Within GGA-PBEsol, Sn2Si4C5Ge in P3m1 is found to have a unit-cell volume of 164.0 Å³, a number of formula units Z of 1 and a volume per atom of 13.67 Å³.
Within GGA-PBEsol, Nb2CAs MAX phase is found to have a unit-cell volume (8 atoms) of 112.2 Å³ and a volume per atom of 14.03 Å³.
Fe1 Ga2 Ta2 in P4/mbm, no. 127 was studied in GGA-PBEsol, where its unit-cell volume equals 151.9 Å³ and its number of formula units Z equals 2.
Co1 Ir1 Ni1 Ta1 in Pmmm, no. 47 was studied in LDA, where its unit-cell volume (Z = 1) equals 49.96 Å³.
Mn2Be3Ga in R-3m was studied in LDA, where its unit-cell volume (hexagonal axes) equals 167.0 Å³ and its number of atoms in the cell equals 18.
Ir1 Rh1 Ta6 in Pm-3, no. 200 was studied in r2SCAN+SOC, where its unit-cell volume (8 atoms) equals 135.6 Å³ and its volume per atom equals 16.95 Å³.
Hf2N in Pnnm was studied in SevenNet-0 (machine-learned potential), where its unit-cell volume (6 atoms) equals 92.14 Å³.
B1 K1 Li2 P2 in I4/mmm, no. 139 was studied in GGA-PBEsol, where its unit-cell volume (Z = 2) equals 239.7 Å³.
P4 Sc3 V1 in P3m1, no. 156 was studied in r²SCAN, where its unit-cell volume (Z = 1) equals 140.3 Å³.
defect chalcopyrite ZnIn2Se4 was studied in GGA-PBE, where its unit-cell volume equals 394.9 Å³ and its number of atoms in the cell equals 14.
Within rigid-ion Morse (force field), MgZn3O4 in Cmmm is found to have a unit-cell volume of 146.7 Å³ and a number of formula units Z of 2.
Rb4Au4Se2TeS in Imm2 was studied in HSE, where its unit-cell volume (24 atoms) equals 846.8 Å³.